DFT-r2SCAN gives alpha-beryllium hydride a binding energy per atom relative to free atoms of 2.91 eV per atom.